Simulation summary

When TlVF6 (space group R-3) is calculated with r2SCAN, the cell volume V (hexagonal axes) is 381.2 Å³ and the number of formula units Z is 3.

We ran vdW-DF3-opt2 on PdNb$_{2}$S$_{6}$ (space group C2/m) and found that its cell volume V (18 atoms) is 343.5 Å³.

We ran r²SCAN-L on WAlO$_{4}$ (space group Cmmm) and found that its cell volume V (12 atoms) is 119.8 Å³.

When Ti$_{3}$V$_{3}$C$_{2}$N$_{4}$ (space group P3m1) is calculated with HSE06, the cell volume V (Z = 1) is 108.0 Å³ and the volume per atom is 8.997 Å³.

When VNb (space group Fd$\bar{3}$m) is calculated with AM05, the cell volume V (16 atoms) is 245.8 Å³.

When La$_{2}$NiPd$_{3}$Sb$_{4}$ (space group P$\bar{4}$m2) is calculated with r2SCAN, the cell volume V is 224.3 Å³ and the number of atoms in the cell is 10.

We ran PBEsol on Mn3Cd3O8 (space group C2/m) and found that its cell volume V (Z = 2) is 334.8 Å³.

When PtSnTe (space group Pbca) is calculated with r2SCAN, the cell volume V is 571.2 Å³ and the number of atoms in the cell is 24.

When Ag$_{2}$CuSn (space group P3m1) is calculated with PET-OMat-S (machine-learned potential), the cell volume V is 74.36 Å³ and the number of formula units Z is 1.

When Ga3AlO6 (space group Cm) is calculated with PBEsol, the cell volume V is 206.8 Å³ and the number of formula units Z is 2.

When Ti$_{5}$Se$_{4}$ (space group I4/m) is calculated with r2SCAN, the cell volume V is 327.6 Å³ and the number of atoms in the cell is 18.

We ran WC on IrAu$_{3}$ (space group Pm$\bar{3}$m) and found that its cell volume V (4 atoms) is 66.22 Å³ and its volume per atom is 16.56 Å³.